Computed values

With r²SCAN with HSE06 band edges, we obtain for a B vacancy defect in Ag3 B1 O3 (R-3c, No. 167) a transition level above valence band (+2/+1) of 0.35 eV, a transition level below conduction band (+2/+1) of 1.87 eV, a transition level above valence band (+1/0) of 0.94 eV, a transition level below conduction band (+1/0) of 1.27 eV, a transition level above valence band (0/-1) of 1.43 eV and a transition level below conduction band (0/-1) of 0.79 eV.
Calculations on the S 2p3/2 core level of Ge8 S1 Se7 (P-1, No. 2) with HSE06 yield a binding energy from the valence band top of 161.12 eV.
With r2SCAN, we obtain for Ga3 Ir1 Mg2 (P6₃/mmc, No. 194) a quadrupole coupling size (Ga) of 32.1 MHz and a highest NQR line (Ga) of 17.3 MHz.
With MS-PBEl, we obtain for a substitutional Hg impurity at the Ga site (9-fold site) in Ga4 La1 Pt6 (P-6m2, No. 187) (1 in 12) a density of states within about 0.4 eV of the Fermi level of 0.407 states/eV per atom.
With r2SCAN, we obtain for In3 Rh1 Zr12 (P4/mmm, No. 123) an interband ε2 (3 eV) of 13 and an interband ε2 (5 eV) of 7.5.
Calculations on Ce1 F6 Fr2 Tl1 (Fm-3m, No. 225) with r²SCAN+U yield an energy above hull of 17 meV/atom and a density of 6.17 g/cm³.
With r2SCAN, we obtain for Zn2SiO4-V (Imma) an electronic permittivity of 3.62, an ionic permittivity of 8.10, a refractive index of 1.90, a birefringence of 0.023, a reflectance below the gap of 0.097 and an electronic polarisability of 7.69 Å³ per formula unit. Experiment gives it a refractive index of 1.77 (beta (modified spinel), at 589 nm, greatest principal value). Experiment gives Zn2SiO4 (β) a size of the birefringence of 0.009 (at 589 nm).
With r²SCAN+rVV10, we obtain for C₁₂H₇F₄I₂NO (P-1, No. 2) a calculated band gap of 3.19 eV.
Calculations on C1 N2 O2 Y2 (P-3m1, No. 164) (+6.75% shear strain between [11-20] and [1-100]) with r2SCAN (remark: without LO-TO splitting) yield a top optical phonon of 2141 cm-1.
With r²SCAN with HSE06 band edges, we obtain for NbB₂ on AlGaN₂(10-10) (remark: this method failed its lab check) an electron barrier of 1.35 eV and a hole barrier of 2.83 eV.
Calculations on Fe2 Hf3 In1 (P4/mmm, No. 123) with r2SCAN yield a states at the Fermi level of 0.57 per eV per atom.
Calculations on Ti4NiIr3 (I4/mmm) with r2SCAN yield a plasma frequency of 3.69 eV, a rms Fermi velocity of 2.68 ×10⁵ m/s, a resistivity times mean free path of 10.4 ×10⁻¹⁶ Ω m², a lowest plasma frequency of 3.54 eV, a highest plasma frequency of 3.97 eV and a resistivity times mean free path along best axis of 9.54 ×10⁻¹⁶ Ω m².
With PBEsol+DMFT at 600 K with a fixed double counting, paramagnetic, we obtain for Gd1 Mg1 Pd1 (P-62m, No. 189) a paramagnet's gap by DMFT of 0.0 eV, a mass enhancement by DMFT of 1.00, an electronic heat capacity coefficient γ by DMFT, per formula unit of 5.0 mJ/(mol K²), an instantaneous local moment by DMFT of 0.691 μB and a lasting local moment by DMFT of 0.02 μB.
Calculations on electrons in Mg2WO5 (Cmcm) with HSE06 + SOC yield a highest power factor over relaxation time (300 K) of 5.4 ×10¹⁰ W/(m K² s), a highest power factor over relaxation time (600 K) of 13 ×10¹⁰ W/(m K² s) and a highest power factor over relaxation time (900 K) of 20 ×10¹⁰ W/(m K² s).
With r2SCAN, we obtain for Ca2 Pd1 Rh1 Sn4 (Amm2, No. 38) an energy of formation of -0.69 eV/atom.
With HSE06+BSE, we obtain for C₄H₈N₁₀O₈ (P-1, No. 2) (+1.6% biaxial strain in the (010) plane, other dimensions held) a binding energy of the lowest direct exciton of 2.253 eV and an energy of the lowest bright exciton of 2.144 eV.